1. CoScZnZr (#216): r²SCAN magnetic moment at the Sc site -0.26 Bohr magnetons, magnetic moment at the Zr site -0.27 Bohr magnetons, magnetic moment at the Co site 1.61 Bohr magnetons
2. AgCl2F6Os (#65): r2SCAN+rVV10 magnetic moment at the Os site 1.40 Bohr magnetons
3. Cs2NiFe(CN)6 (Fm-3m): r²SCAN magnetic moment at the Ni site 1.69 Bohr magnetons, magnetic moment at the N site 0.03 Bohr magnetons
4. Ca2NbO6Yb (#7): r²SCAN magnetic moment at the Yb site 0.93 Bohr magnetons
5. Ba2MgO6Sb (#225): r²SCAN magnetic moment at the O site 0.16 Bohr magnetons
6. Cl6CoCr (#5): r2SCAN+U+rVV10 magnetic moment at the Co site 0.06 Bohr magnetons, magnetic moment at the Cr site 2.71 Bohr magnetons
7. Zr4Co3Ru (Pmmm): r²SCAN magnetic moment at the Ru site 0.14 Bohr magnetons
8. K2PaNpSe4 (P2/m): r2SCAN+rVV10 magnetic moment at the Pa site 1.30 Bohr magnetons, magnetic moment at the Np site 3.81 Bohr magnetons
9. C2H8Cl2N4NiS2 (#9): r2SCAN+rVV10 magnetic moment at the Ni site 1.48 Bohr magnetons
10. NiRh2Cu (Pmm2): r²SCAN magnetic moment at the Ni site 0.85 Bohr magnetons, magnetic moment at the Cu site 0.10 Bohr magnetons
11. Ni2Pt (#62): r²SCAN magnetic moment at the Pt site 0.27 Bohr magnetons
12. Np3PaRb4S8 (#166): r2SCAN+rVV10 magnetic moment at the Pa site 1.09 Bohr magnetons, magnetic moment at the Np site 3.70 Bohr magnetons
13. C14 Laves phase Mn2Th (#194): r²SCAN magnetic moment at the Th site 0.04 Bohr magnetons
14. Fe4Ir5V4 (#87): r²SCAN magnetic moment at the V site -0.95 Bohr magnetons, magnetic moment at the Fe site 2.93 Bohr magnetons
15. Ba3P3Ti (#64): r2SCAN+rVV10 magnetic moment at the Ti site 0.43 Bohr magnetons
16. B4Ga3O12Pu (#5): r²SCAN magnetic moment at the Pu site 4.44 Bohr magnetons
17. CrF6V (#148): r2SCAN+U magnetic moment at the Cr site 2.44 Bohr magnetons, magnetic moment at the V site 1.55 Bohr magnetons
18. Ge2LaMnNi (#119): r²SCAN magnetic moment at the La site 0.04 Bohr magnetons, magnetic moment at the Mn site 3.65 Bohr magnetons, magnetic moment at the Ni site 0.32 Bohr magnetons, magnetic moment at the Ge site -0.05 Bohr magnetons
19. CoFe4 (#69): r²SCAN magnetic moment at the Co site 2.03 Bohr magnetons
20. MgO6Pt2 (#162): r²SCAN magnetic moment at the Pt site 0.25 Bohr magnetons, magnetic moment at the O site 0.22 Bohr magnetons
21. K3NiO2 (P42/mnm): r²SCAN magnetic moment at the Ni site 0.82 Bohr magnetons, magnetic moment at the O site 0.09 Bohr magnetons
22. CrPaSe4 (#15): r²SCAN magnetic moment at the Cr site 2.87 Bohr magnetons, magnetic moment at the Pa site 0.13 Bohr magnetons
23. Na3NpPu2Se6 (#12): r2SCAN+rVV10 magnetic moment at the Np site 3.71 Bohr magnetons, magnetic moment at the Pu site 4.84 Bohr magnetons
24. Mg2Rb3S6U (#12): r2SCAN+rVV10 magnetic moment at the U site 1.21 Bohr magnetons